Calculations on rutile SnO2 [P42/mnm] with DFT (LDA) yield a unit cell volume (Z = 2) of 70.34 Å³. With DFT-PBEsol, we obtain for Au₆CdSb (gold cadmium antimonide) [Pmm2, orthorhombic] a conventional cell volume of 145.3 Å³, a number of formula units Z of 1 and a volume per atom of 18.16 Å³. With CAM-B3LYP, we obtain for ZnHgTi₂O₆ (zinc mercury titanium oxide) [R3, rhombohedral] a conventional cell volume (hexagonal axes) of 337.9 Å³ and a number of formula units Z of 3. With r²SCAN+rVV10, we obtain for ZrPS [P4/nmm] a unit cell volume of 101.2 Å³ and a number of atoms in the cell of 6. Calculations on PdCuIn4 [I422] with DFT-PBE yield a unit cell volume of 246.9 Å³ and a number of formula units Z of 2. Calculations on Ca₂MoO₅ (calcium molybdenum oxide) [C2, monoclinic] with hybrid DFT (HSE06) yield a conventional cell volume of 241.7 Å³ and a number of formula units Z of 2. Calculations on InAlSb2 [P3m1] with MACE-MPA-0 (machine-learned potential) yield a unit cell volume of 394.6 Å³ and a number of formula units Z of 3. Calculations on Ti₅CN₃ [R3, rhombohedral] with DFT (r2SCAN) yield a volume of the conventional unit cell (hexagonal axes, Z = 21) of 2013 Å³ and a volume per atom of 10.65 Å³. With DFT (r2SCAN), we obtain for Cu₂HgSnS₃Se [Cm, monoclinic] a unit cell volume of 354.3 Å³ and a number of formula units Z of 2. Calculations on BaPtZn2Ga [I4mm] with r²SCAN+SOC yield a unit cell volume of 213.8 Å³ and a number of atoms in the cell of 10. Calculations on TiHf₂NbO₈ (titanium hafnium niobium oxide) [Pmmm, orthorhombic] with SevenNet-0 (machine-learned potential) yield a volume of the conventional unit cell (Z = 1) of 145.4 Å³. With optB86b-vdW, we obtain for InSnF₃ (indium tin fluoride) [P1̄, triclinic] a cell volume V of 198.5 Å³ and a number of formula units Z of 2. With DFT (r2SCAN), we obtain for Ta3CdP2S2 [P63/mmc] a unit cell volume of 292.3 Å³ and a number of atoms in the cell of 16. With DFT (LDA), we obtain for Ga₄TeSe₂S [R3m, rhombohedral] a cell volume (hexagonal axes) of 584.6 Å³ and a number of atoms in the cell of 24. Calculations on YMn₄C₄ (yttrium manganese carbide) [P4₂/nmc, tetragonal] with DFT-PBE yield a unit cell volume of 167.2 Å³ and a number of formula units Z of 2. With DFT-PBEsol, we obtain for In₇AlP₆Sb₂ [Pm, monoclinic] a unit-cell volume (16 atoms) of 429.0 Å³ and a volume per atom of 26.81 Å³. With DFT-PBEsol, we obtain for the Zr-Co-Ag compound Zr₃Co₂Ag [P4/mmm, tetragonal] a conventional cell volume of 100.5 Å³, a number of atoms in the cell of 6 and a volume per atom of 16.74 Å³. Calculations on AgZnCdAlS4 [I-4] with DFT (r2SCAN) yield a unit cell volume (Z = 2) of 347.5 Å³ and a volume per atom of 21.72 Å³. With r²SCAN+D4, we obtain for AlMo₃Si₂(NH)₂(OH)N₆ [Cm, monoclinic] a volume of the conventional unit cell of 336.6 Å³, a number of atoms in the cell of 36 and a volume per atom of 9.350 Å³. With DFT-PBEsol, we obtain for YAl₃N₄ (yttrium aluminum nitride) [Pmmm, orthorhombic] a volume of the unit cell of 80.20 Å³ and a number of formula units Z of 1. Calculations on the Hf-Zn-Ga compound Hf₆Zn₅Ga [Immm, orthorhombic] with DFT (r2SCAN) yield a unit cell volume (Z = 2) of 425.3 Å³ and a volume per atom of 17.72 Å³. With DFT-PBEsol, we obtain for TaNb₃As₂P₂ [Pmm2, orthorhombic] a unit cell volume of 130.6 Å³ and a number of formula units Z of 1. With DFT (r2SCAN), we obtain for the Sc-Ni-Au compound Sc₃Ni₂Au [P4/mmm, tetragonal] a unit cell volume (Z = 1) of 101.1 Å³ and a volume per atom of 16.85 Å³. With DFT (r2SCAN), we obtain for Ir₇Ge (iridium germanide) [Fm3̄m, cubic] a unit-cell volume (Z = 4) of 455.2 Å³. With DFT (r2SCAN), we obtain for BaZrF6 [Cmme] a cell volume (Z = 4) of 479.7 Å³. Calculations on MnZn3Te2Se2 [Cmm2] with SevenNet-l3i5 (machine-learned potential) (remark: not the ground state) yield a cell volume (16 atoms) of 428.5 Å³ and a volume per atom of 26.78 Å³. Calculations on LaMg₂As₂ (lanthanum magnesium arsenide) [C2/m, monoclinic] with DFT (r2SCAN) yield a unit cell volume (Z = 2) of 240.5 Å³. Calculations on HfMoNbSe₆ (hafnium molybdenum niobium selenide) [P3m1, trigonal] with rev-vdW-DF2 yield a unit cell volume (Z = 1) of 197.7 Å³. Calculations on Tl2AsPF8 [C2] with DFT (r2SCAN) yield a volume of the unit cell (Z = 2) of 441.4 Å³ and a volume per atom of 18.39 Å³. With SCC-DFTB (tight binding), we obtain for simple cubic Si a unit cell volume (1 atom) of 16.94 Å³. Calculations on the Zr-Cu-Ga compound Zr₆CuGa₂ [P6̄2m, hexagonal] with PET-OMat-S (machine-learned potential) (remark: doubtful: it relaxed to a cell whose proportions differ from the given one's by over 8%) yield a cell volume V of 182.3 Å³ and a number of atoms in the cell of 9. With DFT (r2SCAN), we obtain for Cd₂Hg₆S₅Se₃ [P3m1, trigonal] a cell volume V of 436.4 Å³ and a number of formula units Z of 1.